Simulation summary

formula  symmetry  functional  result
GeSi4C5  I-4m2  PBEsol  cell volume 212.7 Å³; number of formula units Z 2
Ta4Nb  P-1  MACE-MPA-0 (machine-learned potential)  unit cell volume (5 atoms) 91.56 Å³; volume per atom 18.31 Å³
Cd2 Cs1 Li2 Rb1 Te4  C222  PBEsol+D3  cell volume 623.7 Å³; number of formula units Z 2; volume per atom 31.18 Å³
CaGeO3 perovskite  Pnma  SCAN  cell volume (20 atoms) 207.4 Å³
Ac1 Os4 P4 Y1  P4/mmm  r2SCAN  unit-cell volume 174.1 Å³; number of formula units Z 1
SiC7  P-43m  LDA  unit cell volume 53.65 Å³; number of atoms in the cell 8
ZrTiPd2Sn2  P-4m2  r2SCAN  unit cell volume 123.5 Å³; number of atoms in the cell 6
Mo1 Pt1  Pmma  PBEsol  volume of the unit cell (4 atoms) 59.48 Å³
In1 S1  Pnnm  r2SCAN  unit cell volume 219.5 Å³; number of atoms in the cell 8
S1 Sb2 Sn2 Te4  P-3m1  r2SCAN+rVV10  unit cell volume (Z = 1) 275.2 Å³
As1 Cu1 Se1 Si1  R3m  HSE06  volume of the conventional unit cell (hexagonal axes) 250.1 Å³; number of formula units Z 3
B1 Co2 Fe2  Pmma  r2SCAN  conventional cell volume 203.6 Å³; number of atoms in the cell 20; volume per atom 10.18 Å³